SrCu3Al5 (space group Pnma, No. 62), elements: metals by r²SCAN => energy cost of the most favourable interchange of two atoms of different species 0.22 eV
Pr2IrSi2 (space group C2/m, No. 12) by r²SCAN => energy cost of the most favourable interchange of two atoms of different species 1.58 eV
chalcopyrite CdSiAs2 (space group I-42d) by r²SCAN => energy cost of the most favourable interchange of two atoms of different species 1.82 eV